Si5C [P3m1] / r²SCAN / mean atomic volume 16.8 Å³ per atom
Sr2CuSbP [Cmc21] / r²SCAN+rVV10 / imaginary part of the interband dielectric function at 0.5 eV 17 / imaginary part of the interband dielectric function at 0.75 eV 4.9 / imaginary part of the interband dielectric function at 1 eV 3.5 / imaginary part of the interband dielectric function at 1.25 eV 3.6 / imaginary part of the interband dielectric function at 1.5 eV 7.0 / imaginary part of the interband dielectric function at 2 eV 5.1
delafossite copper gallium oxide [R-3m] / r²SCAN / enthalpy of formation -1.54 eV per atom
Ti4C2SSe [P-6m2] / MACE-MPA-0 (machine-learned potential) / enthalpy of formation -1.18 eV per atom
ZnSnF4 [P-1] / r²SCAN / elastic constant C44 29.0 GPa / elastic constant C55 35.2 GPa / elastic constant C66 31.0 GPa / elastic constant C14 -4.2 GPa / elastic constant C15 9.4 GPa / elastic constant C16 -4.7 GPa
Eu2GeO5 [C2/c] / r²SCAN / magnetization M 0.00 μB per atom
LiNdGeO4 [Pbcn] / r²SCAN / average on-site force constant of Li 71 N/m / average on-site force constant of Nd 229 N/m / average on-site force constant of Ge 558 N/m / average on-site force constant of O 225 N/m
Ba5Cr5O14 [P-3m1], (01-12) surface plane / r²SCAN / vacuum work function 3.67 eV
BaIr8P4 [I4/m] / GGA-PBEsol / enthalpy of formation -0.52 eV per atom
CuCd2AlTe4 [I-42m] / derived from AFQMC on cohesion (with the RPA's size correction) / correlation part of the cohesive energy 1.33 eV per atom
MgZrCoNi [F-43m] / r²SCAN / minimum magnesium–cobalt bond distance d_min 2.70 Å / minimum magnesium–nickel bond distance d_min 2.70 Å / minimum zirconium–cobalt bond distance d_min 2.70 Å
Cu2SnTe3 (010) (Imm2) deposited on SiO2 (100) (P41212) / r²SCAN+rVV10 / smallest cross-interface atomic separation 1.95 Å